amorphous Si5Se63Te32 / r²SCAN+rVV10 (remark: a learned potential made the glass) / mass density ρ_m 4.74 g/cc
La2Co4Ge3As (space group Amm2), on the lattice of La2Co4Sb3As / DFT (r2SCAN) / electronic DOS in a window of about ±0.2 eV centered on the Fermi energy 0.644 states/eV per atom / spin polarisation of the electronic states near the Fermi level -8.93 % / maximum local spin moment 1.196 μB
Pnma BaI2(101) on Pc Ag2ZnSiO4(010) / r²SCAN+rVV10 with HSE06 band edges / valence band offset ΔE_v (positive if lower in Ag₂ZnSiO₄) 0.151 eV / conduction band offset ΔE_c (positive if lower in Ag₂ZnSiO₄) 1.87 eV
Au6Sn2Bi3Sb (space group Amm2) / MACE-MPA-0 (machine-learned potential) / transverse wave speed c_T in a polycrystalline solid 0.957 km s⁻¹ / Debye temperature from elastic constants 110.1 K
TlGd(SeO₄)₂ (space group P3̄m1), Mössbauer signal from 155Gd nuclei / DFT (r2SCAN) / Gd isomer shift relative to the SmPd₃ source 0.58 mm/s / Gd quadrupole coupling constant -1.56 mm/s / V_zz(Gd) -3.53 ×10²¹ V/m² / asymmetry parameter η of the Gd EFG tensor 0.00
LiZn(CO₃)(OH) (space group Pmn2₁), at 300 K / DFT (r2SCAN) / constant-volume heat capacity 2.39 MJ/(m³ K)
LaPtP (space group P6̄m2) / DFT-PBEsol / electronic DOS in a window of about ±0.2 eV centered on the Fermi energy 0.418 states/eV per atom / Fermi-surface average of v_F 3.303 10⁵ m/s / G_H 48.53 GPa / Young's modulus E in the Hill approximation 129.0 GPa / elastic constant C11 220.2 GPa / elastic constant C12 133.9 GPa
TaCoNiGa (space group F4̄3m) / DFT (r2SCAN) / reflectance (λ = 450 nm) 46 % / reflectance (λ = 550 nm) 42 % / reflectance (λ = 633 nm) 45 % / reflectance (λ = 650 nm) 46 %
Y₆MnBr₁₀ (space group P1̄) / r²SCAN+rVV10 / electron band mass 10.00 m0
Nb₃Ag₂ (space group I4/mmm) / DFT (r2SCAN) / phonon-limited basal-plane resistivity at 300 K 25.22 μΩ cm / phonon-induced electrical resistivity in the c direction at 300 K 28.20 μΩ cm / EPC constant λ 0.546 / electronic MFP λ_e (T = 300 K) 5.182 nm
Nd2Ni7P4 (space group Pmn21) / DFT (r2SCAN) / Nd 5d contribution to N(E_F) in states per eV per Nd atom 0.54 / Ni 3d contribution to N(E_F) in states per eV per Ni atom 0.66 / P 3p contribution to N(E_F) in states per eV per P atom 0.32
KU(BO3)2 (space group R-3) / r²SCAN+U / magnetization M 0.10 Bohr magnetons per atom
LaIn₂Sb₂ (space group Cmcm) / r²SCAN+rVV10 / reflectance trough wavelength 540 nm / R at the reflectance dip 60 %
Ti2Pt2GaBi (space group I-42d) / DFT (r2SCAN) / avg. Bader vol. (Ti) 11.2 Å3 / avg. Bader vol. (Pt) 26.4 Å3 / avg. Bader vol. (Ga) 15.9 Å3 / avg. Bader vol. (Bi) 25.7 Å3
BaSr2MgSi2O8 (space group P-3m1), O vacancy, site 6i at 0.18 0.82 0.68 / r²SCAN with HSE06 band edges (remark: further charges may be stable) / (0/+2) level relative to the valence band maximum 3.39 eV / (0/+2) level's depth below the conduction band minimum 3.27 eV / (−2/0) level relative to the valence band maximum 6.32 eV / (−2/0) level's depth below the conduction band minimum 0.34 eV
Rh₂SnP (space group P2₁/c) / DFT (r2SCAN) / E_form -0.70 eV/atom
Th₂OsBr₂ (space group R3̄m) / r²SCAN+rVV10 / E_form -1.25 eV/atom
Cs₂Fe₂P₃O₈F₇ (space group Aea2) / r²SCAN+U shifted to the HSE06 gap / a-axis refractive index at 589 nm 1.59 / refractive index along the b axis at 589 nm 1.59 / refractive index along the c axis at 589 nm 1.55
GdV₆Sn₆ (space group P6/mmm) / DFT (r2SCAN) / vib. free energy (50 K) 30 meV atom⁻¹ / vib. free energy (100 K) 26 meV atom⁻¹ / vib. free energy (200 K) 8 meV atom⁻¹ / vib. free energy (298 K) -22 meV atom⁻¹ / vib. free energy (600 K) -156 meV atom⁻¹ / vib. free energy (1000 K) -394 meV atom⁻¹
2H-WS2 (space group P63/mmc), +6.75% shear strain between [0001] and [1-100] / HSE06+D3 / lowest optical phonon frequency at Γ (imaginary shown as negative) 14.93 cm-1
Ca₃Sc₂O₆ (space group I4/mmm) / vdW-DF2 / mean atomic volume 14.5 Å^3/atom
YbMg2Sb2 (space group P-3m1), 121Sb Mössbauer spectrum / r²SCAN+rVV10 / chemical isomer shift of antimony with respect to InSb 1.67 mm/s / Sb quadrupole coupling constant -0.44 mm/s / V_zz(Sb) 1.01 ×10²¹ V/m² / asymmetry parameter η of the Sb EFG tensor 0.00
SrMo₂O₅ (space group R3̄m) / DFT (r2SCAN) / magnetization M 0.00 Bohr magnetons per atom
K₃TaNb₂O₆(BO₃)₂ (space group Cm) / DFT (r2SCAN) / bulk modulus B_0 140 GPa